Simulation summary

r²SCAN gives Y3ZnS2 (space group No. 71) a NN Y–S separation of 2.76 Å and a NN Y–Zn separation of 2.82 Å.

r²SCAN gives Ag5In2Sn (space group No. 139) a closest Ag–Ag contact distance of 2.97 Å, a NN Ag–In separation of 2.97 Å and a NN Ag–Sn separation of 2.97 Å.